Computed values

Formula; Space group; Method; Result
CaBi2HfO6; P-6m2; SevenNet-l3i5 (machine-learned potential); volume of the unit cell (Z = 1) 160.5 Å³
HfTi3O8; C2/m, #12; DFT-LDA; "conventional cell volume 253.8 Å³; number of formula units Z 2"
B8P3As4Sb; Pm, #6; PET-OMAD-S (machine-learned potential); "cell volume (Z = 1) 212.8 Å³; volume per atom 13.30 Å³"
titania; P-31m, #162; r2SCANh; unit cell volume (9 atoms) 90.81 Å³